We ran r2SCAN+rVV10 on Al₄Ga₂Sb₃As₃ (space group I4̄2d) and found that its net moment is 0.00 μB per formula unit.
We ran r2SCAN on Ga₄FeY (space group Pmma) and found that its net moment is 0.00 μB/formula unit.
When Al₂Pt₅Gd (space group I4/mmm) is calculated with r2SCAN (remark: another spin order may be lower), the total spin moment per formula unit is 7.05 μB.
We ran r2SCAN on GaCu₃S₄ (space group I4̄2m) and found that its magnetic moment is 0.00 μB/formula unit.
When In₃Mn₅B (space group P6₃/mcm) is calculated with PBE (remark: another spin order may be lower), the net magnetic moment is 14.47 μB per formula unit.
When AlOF (space group P21/c) is calculated with HSE06+D3, the net magnetic moment is 0.00 μB/formula unit.
We ran r2SCAN+rVV10 on In₂Rh₂Ba₃ (space group C2/m) (remark: the magnetic order is undecided) and found that its net magnetic moment is 0.65 μB per formula unit.
We ran r2SCAN on Hf₅Te (space group C2/m) and found that its magnetic moment is 0.00 μB per formula unit.
We ran HSE06 on YAg3PdO4 (space group Cmce) and found that its magnetic moment is 0.00 μB per formula unit.
We ran r2SCAN on Ni₃CoFe₈Mn₄ (space group I4mm) (remark: another spin order may be lower) and found that its total magnetic moment per formula unit is 39.99 μB.
We ran r2SCAN on Cr₅S₈ (space group C2/m) and found that its magnetic moment is 8.00 μB/formula unit.
We ran rev-vdW-DF2 on AuI (space group Cmcm) and found that its total spin moment is 0.00 μB per formula unit.